Calculations on AlGa₂Hf₃NiRh₂ [Amm2, orthorhombic] with r2SCAN meta-GGA yield a size of the Al NMR quadrupolar coupling CQ of 3.78 MHz and a highest nuclear quadrupole resonance frequency of aluminum of 1.01 MHz.
With r2SCAN meta-GGA, we obtain for MgNi₆ScTi₄ [I4/mmm, tetragonal] a mean density of states in a window of roughly ±0.4 eV centred on EF of 0.920 states/eV per atom.
With revTPSS, we obtain for a neutral B vacancy (next to 1 As and 3 Sb) in B5PAs3Sb [R3m] (40-atom cell, from the pure elements) (remark: doubtful: it includes the strain energy of another functional's geometry) a formation enthalpy of -0.10 eV.
Calculations on Ac₂AsH₃ [C2/m, monoclinic] with r2SCAN meta-GGA yield a hole eff. mass (15° from a) of 0.66 mₑ, a hole effective mass along the b axis of 1.3 mₑ and a hole effective mass at 15° from the c* axis of 1.8 mₑ.
Calculations on AlCuNiRh [F4̄3m, cubic] with r2SCAN meta-GGA yield an imaginary dielectric function ε2 (interband only) at 0.5 eV of 22, an imaginary dielectric function ε2 (interband only) at 0.75 eV of 29, an imaginary dielectric function ε2 (interband only) at 1 eV of 33, an imaginary dielectric function ε2 (interband only) at 1.25 eV of 31, an imaginary dielectric function ε2 (interband only) at 1.5 eV of 30 and an imaginary dielectric function ε2 (interband only) at 2 eV of 19.
With r2SCANh, we obtain for GeSi₂ [P3̄m1, trigonal] (+1% isotropic strain within the (0001) plane) a calculated electronic band gap of 1.13 eV.
Calculations on K2MgZrSe3S [Pm] with r2SCAN meta-GGA yield a mass density of 3.773 g/cc, a mean nearest-neighbor separation of 2.812 Å, a unit cell dimension a of 6.907 Å, a lattice parameter b of 3.945 Å, a lattice parameter c of 7.826 Å and a lattice angle β of the conventional cell of 107.2 °.
With AM05+U, we obtain for BCdLiN₂ [I4̄m2, tetragonal] a me* of 0.48 mₑ.
Calculations on Ba₇Si₁₆Sr [Pm, monoclinic] with rev-vdW-DF2 (remark: doubtful: it includes the strain energy of another functional's geometry) yield an alloy formation enthalpy from the Pnma parent compounds BaSi₂ and SrSi₂ of -1.434 meV atom⁻¹.
With r2SCAN meta-GGA, we obtain for F₁₇La₅Sr [P1, triclinic] a formation energy relative to the convex hull of 28 meV atom⁻¹, an energy of cohesion of 6.03 eV atom⁻¹ and a mass density of 5.59 g/cc.
Calculations on CsF₆LiZr [P312, trigonal] (+3% isotropic strain within the (0001) plane) with SG4 yield a calculated lowest direct band-gap energy E_dir of 6.986 eV.
With HSE06 hybrid DFT, we obtain for FeOPdTe [P4/nmm, tetragonal] (remark: doubtful: it relaxed to a cell whose proportions differ from the given one's by over 8%) a formation energy of -0.84 eV atom⁻¹.
With a photodiode's simulation (drift-diffusion, with HSE06's gap and AMSET on r2SCAN's bands), we obtain for Cd₂O₈Sn₃ [C2/m, monoclinic] (wavelength: 332, thickness: 2000, diameter: 80, bias: 5, gap: HSE06, bands: semilocal) a photodetector bandwidth of 6.72 GHz, a QE at 332 nm of 100 %, a bandwidth × quantum efficiency of 6.72 GHz and a photodiode saturation current density of 548.0 A/cm².
With DFT (PBEsol), we obtain for Pb₄SSnTe₄ [R3̄m, rhombohedral] a lowest Γ-point phonon frequency excluding acoustic modes (imaginary reported as negative) of 32.14 cm⁻¹ and a lattice contribution to the thermal conductivity normal to the c axis at room temperature of 1.158 W m⁻¹ K⁻¹.
Calculations on Be₂O₇Rb₂Si₂ [Pnn2, orthorhombic] with r2SCAN meta-GGA yield a me* of 0.50 mₑ.
Calculations on B₈CrFe [P2₁2₁2, orthorhombic] with r2SCAN, with independent particles yield a 248 nm k value of the film of 2.18 and an optical constant n of the film at a wavelength of 248 nm of 2.66.